According to DFT (PBEsol), Cr1 Mo2 [P-3m1] has a conventional cell volume of 42.19 Å³ and a number of formula units Z of 1.
At the MACE-MPA-0 (machine-learned potential) level, Cu1 Y1 Zn2 [Fm-3m] shows a conventional cell volume of 282.6 Å³ and a number of atoms in the cell of 16.
At the r²SCAN+rVV10 level, Cs2SrTa2O7 [I4/mmm] shows a conventional cell volume (24 atoms) of 381.1 Å³.
At the r²SCAN+rVV10 level, In3 P2 [R-3m] shows a conventional cell volume (hexagonal axes, 15 atoms) of 331.9 Å³.